Computed values

HSE06+SOC run on PdSiSe3 (C2/m), electrons finished: Seebeck coefficient at 300 K (doping 1e+18 per cm³) = -461 μV/K, Seebeck coefficient at 300 K (doping 1e+19 per cm³) = -268 μV/K, Seebeck coefficient at 300 K (doping 1e+20 per cm³) = -108 μV/K, Seebeck coefficient at 300 K (doping 1e+21 per cm³) = -37 μV/K
HSE06+SOC run on MgHgSn2As4 (I-4), electrons finished: Seebeck coefficient at 300 K (doping 1e+18 per cm³) = -114 μV/K, Seebeck coefficient at 300 K (doping 1e+19 per cm³) = -38 μV/K
r2SCAN+SOC run on TiHf7O16 (P-1, #2), hole transport finished: Seebeck coefficient at 300 K (doping 1e+18 per cm³) = 683 μV/K, Seebeck coefficient at 300 K (doping 1e+19 per cm³) = 485 μV/K, Seebeck coefficient at 300 K (doping 1e+20 per cm³) = 289 μV/K, Seebeck coefficient at 300 K (doping 1e+21 per cm³) = 100 μV/K
HSE06+SOC run on SnZnMgF6 (P312, #149), n-type carriers finished: Seebeck coefficient at 300 K (doping 1e+18 per cm³) = -434 μV/K, Seebeck coefficient at 300 K (doping 1e+19 per cm³) = -240 μV/K, Seebeck coefficient at 300 K (doping 1e+20 per cm³) = -84 μV/K, Seebeck coefficient at 300 K (doping 1e+21 per cm³) = -53 μV/K
HSE06+SOC run on Al4GaAgS8 (P-42m, #111), n-type carriers finished: Seebeck coefficient at 300 K (doping 1e+18 per cm³) = -412 μV/K, Seebeck coefficient at 300 K (doping 1e+19 per cm³) = -228 μV/K, Seebeck coefficient at 300 K (doping 1e+20 per cm³) = -129 μV/K, Seebeck coefficient at 300 K (doping 1e+21 per cm³) = -57 μV/K
HSE06+SOC run on orthorhombic antiperovskite Ca3GeO (Pnma, #62), n-type carriers finished: Seebeck coefficient at 300 K (doping 1e+18 per cm³) = -369 μV/K, Seebeck coefficient at 300 K (doping 1e+19 per cm³) = -183 μV/K, Seebeck coefficient at 300 K (doping 1e+20 per cm³) = -62 μV/K
r2SCAN+SOC run on TiNb2O7 (Cm), holes (remark: The holes are so heavy that they may hop rather than move in bands, which the calculation assumes) finished: Seebeck coefficient at 300 K (doping 1e+18 per cm³) = 715 μV/K, Seebeck coefficient at 300 K (doping 1e+19 per cm³) = 516 μV/K, Seebeck coefficient at 300 K (doping 1e+20 per cm³) = 316 μV/K, Seebeck coefficient at 300 K (doping 1e+21 per cm³) = 104 μV/K
HSE06+SOC run on cubic TiCaO3, hole transport finished: Seebeck coefficient at 300 K (doping 1e+18 per cm³) = 704 μV/K, Seebeck coefficient at 300 K (doping 1e+19 per cm³) = 506 μV/K, Seebeck coefficient at 300 K (doping 1e+20 per cm³) = 311 μV/K, Seebeck coefficient at 300 K (doping 1e+21 per cm³) = 139 μV/K